Calculated properties

- LaCoNi2B (No. 74): PBE magnetic moment 0.00 μB/formula unit
- MnPtP (No. 189): rev-vdW-DF2 (remark: another spin order may be lower) magnetic moment per formula unit 3.04 μB
- CaPtIn5 (No. 123): r2SCAN net moment m per formula unit 0.00 Bohr magnetons
- Ag2TiNbS4 (No. 194): r2SCAN+rVV10 (remark: the magnetic order is undecided) total magnetic moment 0.00 μB/formula unit